DFT results

| crystal | space group | functional | calculated energy gap [eV] |
|---|---|---|---|
| RbICl | No. 139 | DFT-HSE06 | 2.83 |